We ran derived from HSE06, and from the study of self-trapping (r2SCAN, with the carrier's self-interaction removed), with any spin-orbit correction on natisite-type Na2TiGeO5 and found that its theoretical electron polaron level relative to the valence band maximum, with any spin-orbit correction to Eg is 3.22 eV.
We ran derived from HSE06, and from the study of self-trapping (r2SCAN+rVV10, with the carrier's self-interaction removed), with any spin-orbit correction on B2TeO6 (R-3) and found that its theoretical electron polaron level relative to the valence band maximum, with any spin-orbit correction to Eg is 3.15 eV.